Crystal & Symmetry & Method & Remark & Result \\
\hline
VFeO$_4$ & Pnc2 & r2SCAN & - & unit-cell volume (Z = 2) 119.3 Å³ \\
Ga$_2$SbTeSe$_3$ & Cm & r2SCAN & - & unit cell volume (14 atoms) 393.9 Å³; volume per atom 28.13 Å³ \\
AuLaZn$_2$Te$_4$ & P2/m & PET-OMat-S (machine-learned potential) & - & unit cell volume 225.0 Å³; number of formula units Z 1; volume per atom 28.13 Å³ \\
In$_{16}$O$_{17}$ & I-4m2 & r2SCAN & - & conventional cell volume (Z = 2) 1153 Å³ \\
Ba2FeInO6 & Fm-3m & HSEsol & not the ground state & unit cell volume (40 atoms) 506.0 Å³ \\
CuPt$_4$Mg$_2$Si$_3$ & P-4m2 & r2SCAN & - & unit cell volume 162.1 Å³; number of formula units Z 1 \\
Co2PdNi & I-4m2 & EAM (force field) & - & unit cell volume (Z = 2) 97.48 Å³ \\
Tl$_3$HgIr$_4$ & P4/mmm & SCAN+rVV10 & - & conventional cell volume (Z = 1) 137.4 Å³ \\
NaEuB12 & Fm-3m & r2SCAN & - & unit cell volume 570.6 Å³; number of atoms in the cell 56 \\
Ga$_6$NiLa$_2$ & Fm-3m & SevenNet-0 (machine-learned potential) & - & unit cell volume 717.5 Å³; number of formula units Z 4 \\
CuNi$_2$Ru & P-6m2 & PBEsol & - & unit cell volume 46.09 Å³; number of atoms in the cell 4 \\
rock-salt HfN & Fm-3m & revPBE & - & unit cell volume 95.30 Å³; number of atoms in the cell 8 \\
GaSb & - & PBEsol & - & unit-cell volume (Z = 4) 228.7 Å³; volume per atom 28.59 Å³ \\
Mg3Sn2SiN6 & P31m & PBE & - & cell volume V 157.7 Å³; number of formula units Z 1 \\
NaPF$_6$ & Fm-3m & PBEsol & doubtful & unit cell volume (32 atoms) 477.8 Å³ \\
W$_2$ScLiO$_8$ & C2/c & r2SCAN+rVV10 & - & cell volume V (48 atoms) 535.7 Å³ \\
VZrTa$_4$N$_6$ & P-6 & r2SCAN & - & unit cell volume 135.3 Å³; number of atoms in the cell 12 \\
NaKTe & Pnma & r2SCAN+rVV10 & - & unit cell volume (Z = 4) 398.3 Å³ \\
Ag$_3$CrTe$_4$ & Ima2 & PET-OMat-S (machine-learned potential) & - & unit cell volume 905.3 Å³; number of formula units Z 4 \\
Al$_2$Gd$_2$CaLi$_4$N$_6$ & C2/m & r2SCAN & - & unit cell volume (30 atoms) 352.2 Å³ \\
NiHI & P6$_3$/mmc & PBE & - & volume of the unit cell 108.4 Å³; number of formula units Z 2 \\
Al$_{13}$Au$_9$Y$_4$ & P-6m2 & r2SCAN & - & unit cell volume 484.6 Å³; number of formula units Z 1; volume per atom 18.64 Å³ \\
MgHf2O5 & Cmcm & PBEsol & - & unit cell volume 422.8 Å³; number of atoms in the cell 32 \\
GaSc$_6$N$_6$ & P4/nmm & r2SCAN & - & unit cell volume 304.7 Å³; number of formula units Z 2 \\
Te2Se & P21212 & r2SCAN & - & volume of the conventional unit cell 221.6 Å³; number of atoms in the cell 6 \\
PtS2O7 & Pnc2 & r2SCAN+rVV10 & - & unit-cell volume (Z = 2) 334.4 Å³ \\
In$_2$Ge$_2$S$_7$ & Fd-3m & vdW-DF2 & - & cell volume V (88 atoms) 2054 Å³; volume per atom 23.34 Å³ \\
HgBrI & Cmc2$_1$ & rev-vdW-DF2 & - & cell volume V (12 atoms) 430.1 Å³; volume per atom 35.85 Å³ \\
YCm$_3$(PO$_4$)$_4$ & Cm & r2SCAN & - & cell volume 610.1 Å³; number of atoms in the cell 48; volume per atom 12.71 Å³ \\
RuBiO$_4$ & P2$_1$/c & r2SCAN & - & unit cell volume 302.6 Å³; number of formula units Z 4 \\
GeSnSTe & P2$_1$/m & WC & - & cell volume V (8 atoms) 202.0 Å³ \\
Ta$_2$CN & P-6m2 & r2SCAN & - & unit-cell volume 44.36 Å³; number of atoms in the cell 4 \\